Formula	Space group	System	Method	Seebeck coefficient at 300 K (doping 1e+18 per cm³) [μV/K]	Seebeck coefficient at 300 K (doping 1e+19 per cm³) [μV/K]	Seebeck coefficient at 300 K (doping 1e+20 per cm³) [μV/K]
MgZn2O3	Cc	n-type carriers	r2SCAN with spin–orbit coupling	-327	-147	-40